Calculated properties

KSbClF<sub>3</sub> (Pbca) by PBE0 => magnetic moment 0.00 μB per formula unit
nickel perrhenate (P-3m1) by rMS-RPBEl => total magnetic moment 2.00 μB per formula unit
vanadium pentoxide (I-4) by r2SCAN+U => magnetic moment per formula unit 0.00 μB
Ba4Ni2Zn (P-3m1) by DFT-PBEsol => total magnetic moment 0.00 μB per formula unit
Sr8Mn3RuO16 (I4/mmm) by r2SCAN+U => magnetic moment 0.00 μB/formula unit
RbMnPuSe<sub>3</sub> (P2<sub>1</sub>/m) by r2SCAN+rVV10 => magnetic moment 0.00 μB per formula unit
Na<sub>2</sub>Ca<sub>4</sub>Ni<sub>3</sub>ScO<sub>12</sub> (C2) by DFT (r2SCAN) => total spin moment per formula unit 0.00 μB
Zr<sub>2</sub>Ti<sub>3</sub>Si<sub>4</sub> (P2<sub>1</sub>/c) by DFT (r2SCAN) => magnetic moment per formula unit 0.00 μB